Simulation summary

Compound	Space group	Case	Method	Remark	Result
Ca2AgZn16	R3m	-	r2SCAN	-	nearest neighbours (Zn–Zn) 2.56 Å; nearest neighbours (Ag–Zn) 2.68 Å; nearest neighbours (Ca–Zn) 3.04 Å; nearest neighbours (Ca–Ag) 3.13 Å
Sr3Zn2Sb4	C2/m	-	r2SCAN+rVV10	-	nearest neighbours (Zn–Sb) 2.75 Å; nearest neighbours (Sr–Sb) 3.24 Å
Cu2CdSiTe2S2	C2, monoclinic	-	r2SCAN+rVV10	-	shear modulus 26 GPa; Young's modulus 70 GPa
Ba2MnTeO6	I4/mmm, tetragonal	-	HSE06	not the ground state	magnetic moment 0.5 μB per atom
ordered Ba0.5Sr0.5F	R-3m, rhombohedral	-	HSE06	-	formation energy -3.0 eV per atom
intermetallic YFeAl4	P2_1/m, monoclinic	-	r2SCAN	-	formation energy -0.3 eV per atom
F-43m aluminum antimonide (110) grown on Cmce Ba5Sb4 (201), lattice match 2	-	-	r2SCAN+rVV10	-	work of separation 0.996 J/m²; shortest distance across 2.65 Å; interface dipole 1.41 eV
TiSiO4 (titanium orthosilicate)	F-43m, cubic	antisite Ti on the Si sublattice	r2SCAN with HSE06 band edges	-	transition level above valence band (0/-1) 5.40 eV; transition level below conduction band (0/-1) 0.46 eV
SbAlBP3	Imm2, orthorhombic	-	r2SCAN	-	density 3.431 g/cm³; mean distance to the nearest neighbour 2.182 Å; lattice constant a 3.230 Å; lattice constant b 3.578 Å; lattice constant c 21.15 Å; mean distance from the Sb site to its 4 nearest neighbours 2.884 Å
GaAs (gallium monoarsenide)	P4_2/mnm, tetragonal	+3.6% equibiaxial strain in (001)	r2SCAN	-	lowest optical phonon at the zone centre (negative if imaginary) 38.88 cm⁻¹
Ca3SeO6	R-3	-	HSE06	-	calculated least direct gap 4.50 eV; calculated band gap with spin-orbit coupling 4.23 eV
Zr3O3N2	Cm	holes	r2SCAN+SOC	-	Seebeck coefficient at 300 K (doping 1e+18 per cm³) 685 μV/K; Seebeck coefficient at 300 K (doping 1e+19 per cm³) 486 μV/K; Seebeck coefficient at 300 K (doping 1e+20 per cm³) 290 μV/K; Seebeck coefficient at 300 K (doping 1e+21 per cm³) 100 μV/K
indium uranium iodide (InUI6)	R-3, rhombohedral	-	r2SCAN+U	-	magnetic moment 0.0 μB per atom
Cs2AgAuCl6	I4/mmm	(100) surface, 14.4 Å film	HSE06	-	surface energy 0.1 J/m²
Rh3In2Sn2	R-3m	-	r2SCAN	-	colour CIELAB (L*) 75; colour CIELAB (a*) 5; colour CIELAB (b*) 3; colour CIELAB (C*) 6
intermetallic TiIr2Pd	P4/mmm, tetragonal	-	r2SCAN	-	volume 14 Å³ per atom